First-principles data

formula	space group	method	result
ordered Hf$_{0.5}$Zr$_{0.5}$O$_2$	Cmmm, No. 65	r2SCAN meta-GGA	modulus of the zirconium nuclear quadrupole coupling e²Qq/h 27.3 MHz; highest ν$_{NQR}$(Zr) 7.41 MHz
Sc2Zn2In	Cmmm	r2SCAN meta-GGA	modulus of the zinc nuclear quadrupole coupling e²Qq/h 15.2 MHz; highest ν$_{NQR}$(Zn) 4.19 MHz; principal EFG component V$_{zz}$ at the In site 9.61 ×10²¹ V/m²; η$_Q$(In) 0.64; modulus of the indium nuclear quadrupole coupling e²Qq/h 179 MHz; highest ν$_{NQR}$(In) 28.9 MHz
Ba1 Co1 Ge2 Rh1	I$\bar{4}$m2, No. 119	r2SCAN meta-GGA	modulus of the cobalt nuclear quadrupole coupling e²Qq/h 23.5 MHz; highest ν$_{NQR}$(Co) 5.03 MHz; principal EFG component V$_{zz}$ at the Rh site 1.16 ×10²¹ V/m²; η$_Q$(Rh) 0.15; principal EFG component V$_{zz}$ at the Ge site 4.44 ×10²¹ V/m²; η$_Q$(Ge) 0.23
Au2 In1 Mg2 Sr1	P$\bar{3}$m1, No. 164	r2SCAN meta-GGA	modulus of the magnesium nuclear quadrupole coupling e²Qq/h 7.47 MHz; highest ν$_{NQR}$(Mg) 2.24 MHz
Co1 Ga2 H10 Zr6	P$\bar{6}$2c, No. 190	r2SCAN meta-GGA	modulus of the gallium nuclear quadrupole coupling e²Qq/h 21.0 MHz; highest ν$_{NQR}$(Ga) 10.5 MHz
Ba1 In2 Mg4	R$\bar{3}$m, No. 166	r2SCAN meta-GGA	modulus of the indium nuclear quadrupole coupling e²Qq/h 30.5 MHz; highest ν$_{NQR}$(In) 5.09 MHz
LiBeSb	P63mc	r2SCAN meta-GGA	modulus of the beryllium nuclear quadrupole coupling e²Qq/h 0.128 MHz; highest ν$_{NQR}$(Be) 0.064 MHz; principal EFG component V$_{zz}$ at the Sb site 2.65 ×10²¹ V/m²; η$_Q$(Sb) 0.00; modulus of the antimony nuclear quadrupole coupling e²Qq/h 34.8 MHz; highest ν$_{NQR}$(Sb) 10.4 MHz
NaLi2CeSb2	P-3m1	r2SCAN meta-GGA	modulus of the lithium nuclear quadrupole coupling e²Qq/h 0.040 MHz; highest ν$_{NQR}$(Li) 0.020 MHz; principal EFG component V$_{zz}$ at the Sb site 2.10 ×10²¹ V/m²; η$_Q$(Sb) 0.01; modulus of the antimony nuclear quadrupole coupling e²Qq/h 27.6 MHz; highest ν$_{NQR}$(Sb) 8.28 MHz
Au4 Ga1 In2 Sr2	I4/mmm, No. 139	r2SCAN meta-GGA	modulus of the gallium nuclear quadrupole coupling e²Qq/h 34.0 MHz; highest ν$_{NQR}$(Ga) 17.0 MHz
ZrTiPd6	P4/mmm	r2SCAN meta-GGA	modulus of the titanium nuclear quadrupole coupling e²Qq/h 5.55 MHz; highest ν$_{NQR}$(Ti) 1.19 MHz
B1 La1 Rh2 Ru1	P4/mmm, No. 123	r2SCAN meta-GGA	modulus of the ruthenium nuclear quadrupole coupling e²Qq/h 106 MHz; highest ν$_{NQR}$(Ru) 31.8 MHz; principal EFG component V$_{zz}$ at the Rh site -6.02 ×10²¹ V/m²; η$_Q$(Rh) 0.52; principal EFG component V$_{zz}$ at the B site -0.21 ×10²¹ V/m²; η$_Q$(B) 0.00
I8 Mg3 Sr1	R$\bar{3}$m, No. 166	r2SCAN+rVV10	modulus of the magnesium nuclear quadrupole coupling e²Qq/h 1.24 MHz; highest ν$_{NQR}$(Mg) 0.345 MHz
Nb4 Ta4 V1	I4/mmm, No. 139	r2SCAN meta-GGA	modulus of the niobium nuclear quadrupole coupling e²Qq/h 3.87 MHz; highest ν$_{NQR}$(Nb) 0.640 MHz; principal EFG component V$_{zz}$ at the V site 0.53 ×10²¹ V/m²; η$_Q$(V) 0.20; modulus of the vanadium nuclear quadrupole coupling e²Qq/h 0.662 MHz; highest ν$_{NQR}$(V) 0.141 MHz
Al1 B4 H20 N1	Fddd, No. 70	r2SCAN+rVV10	modulus of the aluminum nuclear quadrupole coupling e²Qq/h 4.94 MHz; highest ν$_{NQR}$(Al) 1.48 MHz; principal EFG component V$_{zz}$ at the B site -1.10 ×10²¹ V/m²; η$_Q$(B) 0.41; modulus of the boron nuclear quadrupole coupling e²Qq/h 1.08 MHz; highest ν$_{NQR}$(B) 0.554 MHz
ordered Hf$_{0.5}$Ti$_{0.5}$Au$_3$	C2/m, No. 12	r2SCAN meta-GGA	modulus of the titanium nuclear quadrupole coupling e²Qq/h 24.6 MHz; highest ν$_{NQR}$(Ti) 5.26 MHz
Cr2 Mn1 Mo1 O8	Cmmm, No. 65	r2SCAN+U	modulus of the chromium nuclear quadrupole coupling e²Qq/h 11.1 MHz; highest ν$_{NQR}$(Cr) 5.79 MHz; principal EFG component V$_{zz}$ at the Mo site -7.05 ×10²¹ V/m²; η$_Q$(Mo) 0.11; modulus of the molybdenum nuclear quadrupole coupling e²Qq/h 3.75 MHz; highest ν$_{NQR}$(Mo) 1.12 MHz